At the hybrid DFT (HSE06) level, Cs3Rb(SeO3)2 (space group P-3m1) shows a calculated energy band gap of 5.54 eV. At the DFT (r2SCAN) level, Nb3CSe3 (space group P21/m) shows a free-carrier plasma frequency of 2.41 eV, an rms electron group velocity at E_F of 3.36 ×10⁵ m/s, a bulk resistivity × electron mean free path of 32.3 ×10⁻¹⁶ Ω m², a minimum plasma energy ħω_p of 1.30 eV, a maximum plasma frequency of 3.67 eV and a ρλ product along the best axis of 16.2 ×10⁻¹⁶ Ω m².